Calculated properties

Q: What does HSE06 hybrid DFT give for Ba₃Al₂In₄ (C2/m, No. 12)?
A: The volume of the unit cell (Z = 2) is 583.4 Å³.

Task: estimate the r2SCAN meta-GGA result for Ti₅Ag₃ (P4/mmm, No. 123).
Answer: unit cell volume (8 atoms) 136.8 Å³

Task: estimate the r2SCAN meta-GGA result for Mg2Bi2O7 (C2/m).
Answer: unit-cell volume 324.3 Å³, number of atoms in the cell 22 and volume per atom 14.74 Å³

Q: What does TPSS give for Ta2O5 (I4/mmm)?
A: The cell volume V is 269.3 Å³ and the number of formula units Z is 2.

Task: estimate the r2SCAN meta-GGA result for La2Zn4Ga3Ge (P-4m2).
Answer: conventional cell volume 195.8 Å³ and number of atoms in the cell 10

Q: What does GGA-PBEsol give for Cs2InBiI6 (R-3)?
A: The conventional cell volume (hexagonal axes) is 1411 Å³, the number of formula units Z is 3 and the volume per atom is 47.04 Å³.

Task: estimate the DFT-LDA result for fluorite-type PbO₂.
Answer: volume of the unit cell (12 atoms) 145.4 Å³

Q: What does PET-OMat-S (machine-learned potential) give for TaZn₂ (Fd-3m, No. 227)?
A: The volume of the conventional unit cell is 359.4 Å³ and the number of atoms in the cell is 24.

Task: estimate the MACE-MPA-0 (machine-learned potential) result for Sc₂GeSnO₇ (Cm, No. 8).
Answer: cell volume (22 atoms) 303.7 Å³

Task: estimate the HSE06 hybrid DFT result for Sr₂PdAuIn₄ (Amm2, No. 38).
Answer: volume of the conventional unit cell 405.7 Å³ and number of atoms in the cell 16

Q: What does r2SCAN meta-GGA give for SrLaMg₄Pt₂ (Amm2, No. 38)?
A: The unit cell volume is 383.4 Å³, the number of atoms in the cell is 16 and the volume per atom is 23.96 Å³.

Task: estimate the r²SCAN+D3(BJ)-ATM result for ilmenite-type CaSnO₃.
Answer: cell volume V (hexagonal axes, Z = 6) 398.2 Å³ and volume per atom 13.27 Å³

Task: estimate the r2SCAN meta-GGA result for BaAu₂In₂ (Pnma, No. 62).
Answer: unit-cell volume 525.0 Å³ and number of atoms in the cell 20

Q: What does r²SCAN+rVV10 give for Tl2SeO4 (Pnma)?
A: The volume of the unit cell (28 atoms) is 506.5 Å³.

Q: What does r2SCAN meta-GGA give for ordered Hf₀.₅Zr₁.₅C (P6₃/mmc, No. 194)?
A: The unit cell volume is 200.9 Å³ and the number of atoms in the cell is 12.

Task: estimate the GGA-PBEsol result for Ge5Si3 (P3m1).
Answer: unit cell volume 348.5 Å³ and number of formula units Z 2